Computed values

With PET-MAD-S 1.6+D3(BJ) (machine-learned potential), we obtain for zinc-blende InP (F-43m, #216) a cell volume of 202.9 Å³ and a number of formula units Z of 4.
Calculations on V₅TiS₆ (P-31m, #162) with PBEsol yield a cell volume (12 atoms) of 157.5 Å³.
Calculations on AlTiO3 (C2) with r2SCAN+U yield a cell volume (20 atoms) of 215.0 Å³.
With PBEsol, we obtain for Sr₄Tl₂Ge₂BiAs (Pm, #6) a cell volume of 316.6 Å³, a number of atoms in the cell of 10 and a volume per atom of 31.66 Å³.
Calculations on Ga₂Si (P2/c, #13) with r²SCAN yield a cell volume of 945.1 Å³ and a number of formula units Z of 16.
Calculations on WZnS₄ (C2/c, #15) with rev-vdW-DF2 yield a cell volume (24 atoms) of 522.8 Å³.
Calculations on AgHg2InSe4 (C2) with r²SCAN yield a cell volume of 461.9 Å³ and a number of formula units Z of 2.
Calculations on orthorhombic GaLiS₂ with r2SCAN+rVV10 yield a cell volume of 316.5 Å³, a number of atoms in the cell of 16 and a volume per atom of 19.78 Å³.
Calculations on TiHf₂N (Immm, #71) with r²SCAN yield a cell volume of 129.8 Å³, a number of formula units Z of 2 and a volume per atom of 16.22 Å³.
Calculations on PtZr (Pm-3m, #221) with r²SCAN yield a cell volume of 37.34 Å³ and a number of atoms in the cell of 2.
With PBE, we obtain for Nb₅TaN₆ (R32, #155) a cell volume (hexagonal axes, Z = 3) of 393.4 Å³ and a volume per atom of 10.93 Å³.
Calculations on Ta₂ScKO₇ (I-4m2, #119) with HSE06 yield a cell volume of 283.1 Å³ and a number of formula units Z of 2.
With r2SCAN+rVV10, we obtain for SnFeAs (P-3m1, #164) a cell volume of 1533 Å³, a number of atoms in the cell of 78 and a volume per atom of 19.66 Å³.
With GFN1-xTB (tight binding), we obtain for Ge3Si (C2/m) a cell volume of 380.0 Å³, a number of formula units Z of 4 and a volume per atom of 23.75 Å³.
Calculations on Bi₂Al₂Cd (Cmmm, #65) with LDA yield a cell volume of 250.8 Å³ and a number of formula units Z of 2.
With r²SCAN, we obtain for V₂BiRb₃O₈ (P-3m1, #164) a cell volume (14 atoms) of 251.0 Å³.
Calculations on PtRu (I4₁/amd, #141) with PET-OMat-S (machine-learned potential) yield a cell volume (8 atoms) of 117.0 Å³ and a volume per atom of 14.62 Å³.
Calculations on HgTe (F-43m, #216) with PET-OMAD-S (machine-learned potential) yield a cell volume of 277.3 Å³ and a number of atoms in the cell of 8.
With r²SCAN, we obtain for Nb₄CN₂ (I4/mmm, #139) a cell volume (14 atoms) of 170.2 Å³.
Calculations on fluorite-type Al₂Pt (Fm-3m, #225) with r²SCAN yield a cell volume (Z = 4) of 206.9 Å³.
With r²SCAN, we obtain for ZrMgAs₂ (R-3m, #166) a cell volume (hexagonal axes) of 250.1 Å³ and a number of formula units Z of 3.
Calculations on Pd5Ni4 (Immm) with PBEsol yield a cell volume of 231.6 Å³ and a number of formula units Z of 2.
Calculations on Ga₂In₆Ba (P4/mmm, #123) with HSE06 yield a cell volume of 240.0 Å³, a number of formula units Z of 1 and a volume per atom of 26.67 Å³.
With PBEsol, we obtain for PtCoB (Fmmm, #69) a cell volume (24 atoms) of 252.0 Å³ and a volume per atom of 10.50 Å³.
Calculations on Ni₆Nb₅Ti (Immm, #71) with r²SCAN yield a cell volume (Z = 2) of 337.0 Å³.
Calculations on MgPo (F-43m, #216) with PET-MAD-S 1.6 (machine-learned potential) yield a cell volume (Z = 4) of 292.9 Å³.
With MACE-MPA-0 (machine-learned potential), we obtain for InPO₄ (Cmmm, #65) a cell volume (Z = 2) of 123.6 Å³.
With PBEsol, we obtain for TaNbN2 (P-3m1) a cell volume of 42.47 Å³ and a number of formula units Z of 1.
With r2SCAN+rVV10, we obtain for MoBr4 (C2/m) a cell volume of 543.7 Å³ and a number of atoms in the cell of 20.
With MACE-MPA-0 (machine-learned potential), we obtain for ordered In₀.₅Ga₀.₅N (R-3m, #166) a cell volume (hexagonal axes) of 135.6 Å³ and a number of atoms in the cell of 12.
Calculations on ordered MgPd₅Al₁.₅Ga₀.₅ (Amm2, #38) with SG4 yield a cell volume (32 atoms) of 464.6 Å³.
Calculations on In4GeSb2Te (I-42m) with r2SCAN+rVV10 yield a cell volume (16 atoms) of 536.3 Å³.